Simulation summary

1. ZnIn2Se2S2 (C2): r²SCAN and r²SCAN+rVV10 ωLO,max 333 cm^-1
2. calcium manganese nitride Ca3MnN3 (P63/m): r²SCAN+U and HSE06 ωLO,max 795 cm^-1
3. NiAsO4 (I41md): r²SCAN+U and HSE06 ωLO,max 784 cm^-1
4. Zn3InAlSe6 (R3): r²SCAN and r²SCAN+rVV10 ωLO,max 377 cm^-1
5. MgBeSi2As4 (I-4): r²SCAN ωLO,max 482 cm^-1
6. cobalt tin fluoride CoSnF6 (R-3): PBEsol+U ωLO,max 612 cm^-1
7. Ca2YNbO6 (P21/c): r²SCAN ωLO,max 726 cm^-1
8. La2FeGeO6 (P-1): r²SCAN+U and HSE06 ωLO,max 688 cm^-1